DFT results

* MgRu2Ta (space group Fm-3m): r2SCAN Drude plasma energy ħΩ_p 5.02 eV, square root of the mean-square Fermi velocity 4.57 ×10⁵ m/s, bulk resistivity × electron mean free path 9.36 ×10⁻¹⁶ Ω m²
* Sb2SnY6 (space group P-62m): r²SCAN+rVV10 Drude plasma energy ħΩ_p 2.00 eV, square root of the mean-square Fermi velocity 2.54 ×10⁵ m/s, bulk resistivity × electron mean free path 34.4 ×10⁻¹⁶ Ω m², ħω_p,min 1.47 eV, largest principal value of ωp 2.78 eV, ρλ product along the best axis 18.9 ×10⁻¹⁶ Ω m²
* AuNbPt (space group Cmcm): r2SCAN Drude plasma energy ħΩ_p 4.90 eV, square root of the mean-square Fermi velocity 5.18 ×10⁵ m/s, bulk resistivity × electron mean free path 11.5 ×10⁻¹⁶ Ω m², ħω_p,min 3.49 eV, largest principal value of ωp 5.97 eV, ρλ product along the best axis 8.11 ×10⁻¹⁶ Ω m²
* Ba3Zn4 (space group Cmcm): r2SCAN Drude plasma energy ħΩ_p 2.40 eV, square root of the mean-square Fermi velocity 3.15 ×10⁵ m/s, bulk resistivity × electron mean free path 28.4 ×10⁻¹⁶ Ω m², ħω_p,min 2.15 eV, largest principal value of ωp 2.81 eV, ρλ product along the best axis 22.0 ×10⁻¹⁶ Ω m²
* C15 Co2Y: r2SCAN Drude plasma energy ħΩ_p 3.10 eV, square root of the mean-square Fermi velocity 2.35 ×10⁵ m/s, bulk resistivity × electron mean free path 15.7 ×10⁻¹⁶ Ω m², degree of spin polarization of the current 37 %
* AlIn5Sr6 (space group Cmmm): r2SCAN Drude plasma energy ħΩ_p 5.24 eV, square root of the mean-square Fermi velocity 8.24 ×10⁵ m/s, bulk resistivity × electron mean free path 15.4 ×10⁻¹⁶ Ω m², ħω_p,min 4.86 eV, largest principal value of ωp 5.44 eV, ρλ product along the best axis 14.3 ×10⁻¹⁶ Ω m²
* PtRu2Sc4Sn (space group R-3m): r2SCAN Drude plasma energy ħΩ_p 3.55 eV, square root of the mean-square Fermi velocity 4.75 ×10⁵ m/s, bulk resistivity × electron mean free path 19.6 ×10⁻¹⁶ Ω m², ħω_p,min 3.51 eV, largest principal value of ωp 3.57 eV, ρλ product along the best axis 19.6 ×10⁻¹⁶ Ω m²
* CaCu4Y (space group Immm): r2SCAN Drude plasma energy ħΩ_p 4.93 eV, square root of the mean-square Fermi velocity 5.41 ×10⁵ m/s, bulk resistivity × electron mean free path 12.5 ×10⁻¹⁶ Ω m², ħω_p,min 4.23 eV, largest principal value of ωp 5.60 eV, ρλ product along the best axis 10.2 ×10⁻¹⁶ Ω m²
* Mn2Pd6V (space group Fmmm): r2SCAN Drude plasma energy ħΩ_p 3.36 eV, square root of the mean-square Fermi velocity 4.46 ×10⁵ m/s, bulk resistivity × electron mean free path 22.5 ×10⁻¹⁶ Ω m², ħω_p,min 2.16 eV, largest principal value of ωp 4.06 eV, ρλ product along the best axis 15.8 ×10⁻¹⁶ Ω m²
* BaLiTe2 (space group P4/nmm): r²SCAN+rVV10 Drude plasma energy ħΩ_p 4.31 eV, square root of the mean-square Fermi velocity 13.7 ×10⁵ m/s, bulk resistivity × electron mean free path 36.3 ×10⁻¹⁶ Ω m², ħω_p,min 0.12 eV, largest principal value of ωp 5.27 eV, ρλ product along the best axis 24.2 ×10⁻¹⁶ Ω m²
* MgTiPt2Bi2 (space group I-42d): r2SCAN Drude plasma energy ħΩ_p 0.33 eV, square root of the mean-square Fermi velocity 1.88 ×10⁵ m/s, bulk resistivity × electron mean free path 943 ×10⁻¹⁶ Ω m², ħω_p,min 0.31 eV, largest principal value of ωp 0.35 eV, ρλ product along the best axis 786 ×10⁻¹⁶ Ω m²
* MnPRu (space group Pnma): r2SCAN Drude plasma energy ħΩ_p 0.38 eV, square root of the mean-square Fermi velocity 1.56 ×10⁵ m/s, bulk resistivity × electron mean free path 600 ×10⁻¹⁶ Ω m², ħω_p,min 0.25 eV, largest principal value of ωp 0.44 eV, ρλ product along the best axis 467 ×10⁻¹⁶ Ω m²